Calculated properties

1. In2GeS4 (Pnma): DFT-r2SCAN electron occupation of the 3p subshell per sulfur atom 4.6, barycentre of the filled part of the S 3p band referenced to the valence band edge Ev -3.04 eV
2. Cu₄BaSi₂ (Cmmm): DFT-r2SCAN R at λ = 450 nm 47 %, R at λ = 550 nm 50 %, R at λ = 633 nm 48 %, R at λ = 650 nm 48 %
3. VAg₃Te₄ (Pmn2₁), Br_Te center (site 3 of 3), site fraction 1/16: DFT-PBEsol calculated energy of the lowest unoccupied state relative to the highest occupied state 0.000 eV
4. LiNpO2(AsO4) (P-1): r²SCAN+U modulus of the Np atomic spin moment with SO coupling 0.73 μB, total spin moment M_spin with spin–orbit coupling (SOC) 0.93 μB per formula unit
5. Ru2IrO7 (C2/c): r²SCAN+rVV10 net magnetic moment μ 0.00 μB per atom
6. VTi₂SSe₅ (P3m1): DFT (LDA) near-Fermi-level density of states (DOS, window half-width ≈ 0.2 eV) 0.405 states/eV per atom, spin polarization near the Fermi level 32.04 %, maximum site-projected spin moment 1.065 μB
7. ordered ZrSe₀.₅S₁.₅ (Pmn2₁): r²SCAN+rVV10 effective mass of holes in the c direction 0.50 m_0, effective mass of holes in the a direction 0.69 m_0, hole eff. mass (b direction) 1.3 m_0
8. BrCl (Cmcm): r²SCAN+rVV10 formation energy per atom -0.13 eV per atom
9. C₂₄H₂₄O₂S₆ (P1̄): r²SCAN+rVV10 electron effective mass m* 2.50 m_0
10. IrCuF₆ (P1̄), for T = 600 K: DFT-r2SCAN frequency ω at which the normalized cumulative κL reaches 50% 59 cm⁻¹, frequency ω at which the normalized cumulative κL reaches 90% 186 cm⁻¹
11. Pd₃Sc₃Ge₂Si (P6̄2m): DFT-r2SCAN imaginary part of the interband dielectric function at 3 eV 13, imaginary part of the interband dielectric function at 5 eV 8.4
12. Ga₂BeTe₄ (I4̄), (001) plane strained biaxially by +2%: GLLB-SC electron effective mass m* 0.47 m_0